DFT results

According to r2SCAN meta-GGA, Nb$_{2}$NiZn$_{3}$ (P6$_{3}$/mmc) has a convex hull distance ΔE$_{hull}$ of 35 meV atom⁻¹, a cohesive energy (E$_{coh}$) of 3.86 eV/atom, a density of states at the Fermi level of 0.67 per eV per atom, an unrenormalized Sommerfeld coefficient γ$_{0}$ of 9.42 mJ/(mol K²) and a mass density of 8.59 g/cm3.
According to r2SCAN meta-GGA, Mg$_{3}$Cu$_{8}$Sn (R3m) has a convex hull distance ΔE$_{hull}$ of 10 meV atom⁻¹, a cohesive energy (E$_{coh}$) of 3.41 eV/atom, a density of states at the Fermi level of 0.38 per eV per atom, an unrenormalized Sommerfeld coefficient γ$_{0}$ of 10.7 mJ/(mol K²), a mass density of 6.85 g/cm3 and a formation energy E$_{f}$ calculated with spin–orbit coupling (SOC) of -0.111 eV/atom.
At the r2SCAN meta-GGA level, Ni$_{3}$PtGa$_{2}$ (Cmmm) shows a convex hull distance ΔE$_{hull}$ of 60 meV atom⁻¹, a cohesive energy (E$_{coh}$) of 4.58 eV/atom, a density of states at the Fermi level of 0.44 per eV per atom, an unrenormalized Sommerfeld coefficient γ$_{0}$ of 6.30 mJ/(mol K²), a mass density of 11.46 g/cm3 and a formation energy E$_{f}$ calculated with spin–orbit coupling (SOC) of -0.356 eV/atom.
According to r2SCAN meta-GGA, Y$_{2}$Ir$_{3}$Ge$_{5}$ (Cmc2$_{1}$) has a convex hull distance ΔE$_{hull}$ of 43 meV atom⁻¹, a cohesive energy (E$_{coh}$) of 5.64 eV/atom, a density of states at the Fermi level of 0.36 per eV per atom, an unrenormalized Sommerfeld coefficient γ$_{0}$ of 8.5 mJ/(mol K²), a mass density of 10.51 g/cm3 and a formation energy E$_{f}$ calculated with spin–orbit coupling (SOC) of -0.729 eV/atom.
At the r2SCAN meta-GGA level, FeCoAl2 (I4/mmm) shows a convex hull distance ΔE$_{hull}$ of 25 meV atom⁻¹, a cohesive energy (E$_{coh}$) of 4.51 eV/atom, a density of states at the Fermi level of 0.22 per eV per atom, an unrenormalized Sommerfeld coefficient γ$_{0}$ of 2.04 mJ/(mol K²) and a mass density of 5.88 g/cm3.
At the r2SCAN meta-GGA level, Sr2In6Sn (P-3m1) shows a convex hull distance ΔE$_{hull}$ of 41 meV atom⁻¹, a cohesive energy (E$_{coh}$) of 2.76 eV/atom, a density of states at the Fermi level of 0.40 per eV per atom, an unrenormalized Sommerfeld coefficient γ$_{0}$ of 8.55 mJ/(mol K²), a mass density of 6.31 g/cm3 and a formation energy E$_{f}$ calculated with spin–orbit coupling (SOC) of -0.404 eV/atom.
At the r2SCAN meta-GGA level, NiRu2Ir9 (P4/mmm) shows a convex hull distance ΔE$_{hull}$ of 14 meV atom⁻¹, a cohesive energy (E$_{coh}$) of 6.80 eV/atom, a density of states at the Fermi level of 0.85 per eV per atom, an unrenormalized Sommerfeld coefficient γ$_{0}$ of 24.0 mJ/(mol K²), a mass density of 19.92 g/cm3 and a binding energy per atom relative to free atoms (SOC included) of 6.21 eV/atom.
At the r2SCAN meta-GGA level, Zr$_{2}$Pt$_{3}$Zn (P4mm) shows a convex hull distance ΔE$_{hull}$ of 40 meV atom⁻¹, a cohesive energy (E$_{coh}$) of 6.00 eV/atom, a density of states at the Fermi level of 0.37 per eV per atom, an unrenormalized Sommerfeld coefficient γ$_{0}$ of 5.22 mJ/(mol K²), a mass density of 13.26 g/cm3 and a formation energy E$_{f}$ calculated with spin–orbit coupling (SOC) of -0.987 eV/atom.